DFT results

Within r2SCAN, AlPt2W [#123] is found to have a frequency of the lowest Γ-point optical mode (negative values denote imaginary frequencies) of 77.61 cm^-1.

CaPb2SnSe4 [P2/m] was studied in HSE06, where its calculated minimum direct band gap equals 0.47 eV and its calculated Eg^SOC equals 0.00 eV.

Within r2SCAN, MgTiRhGa [F-43m] (at 600 K) is found to have a phonon frequency at which cumulative κ_lat reaches 50% of the total of 88 cm^-1 and a phonon frequency at which cumulative κ_lat reaches 90% of the total of 152 cm^-1.

Within HSE06, Hf3SiO [Cmcm] is found to have a formation energy from the elements of -1.46 eV/atom.

Within PBEsol, GaNbO4 [C2/m] is found to have a frequency of the lowest Γ-point optical mode (negative values denote imaginary frequencies) of 106.7 cm^-1, a Tr(κL)/3 at 300 K of 8.554 W m⁻¹ K⁻¹ and an orientation-averaged phonon thermal conductivity at 300 K for isotopically pure material of 8.569 W m⁻¹ K⁻¹.

Within r2SCAN, AlCuRhNi [#216] is found to have a cell volume per atom of 12.2 Å³/atom.

Within r2SCAN, CuScLa2 [#99] is found to have an average QTAIM atomic volume of La of 32.6 Å3, an average QTAIM atomic volume of Sc of 16.5 Å3 and an average QTAIM atomic volume of Cu of 26.1 Å3.

an orthorhombic zinc orthostannate (100) [spinel (110)]/cubic ScNiBi(110) stack was studied in r2SCAN+rVV10, where its work of interfacial separation equals 2.17 J/m^2, its shortest distance across the interface equals 1.91 angstrom and its interface dipole barrier equals 1.40 eV.

Within r2SCAN, the Ni3Sc/amorphous hafnium oxide interface (remark: a learned potential made the glass; this method failed a lab check: effective work function on HfO₂) is found to have a Φm,eff of 3.868 eV.

PdFrPo [#12] was studied in r2SCAN+rVV10, where its 450 nm reflectance equals 23 %, its 550 nm reflectance equals 20 %, its 633 nm reflectance equals 18 % and its 650 nm reflectance equals 18 %.

the La0.5Y0.5InO3/lanthanum scandate heterojunction, strained to K0.5Ag0.5NbO3 (001) was studied in a dielectric-dependent hybrid with spin–orbit coupling (remark: this method failed a lab check: barrier for electrons), where its ΔEc (LaScO3 relative to La0.5Y0.5InO3) equals 1.140 eV.

SrGeN2 [#15] was studied in r2SCAN, where its strontium phonon band centre equals 134 cm^-1, its germanium phonon band centre equals 274 cm^-1 and its nitrogen phonon band centre equals 506 cm^-1.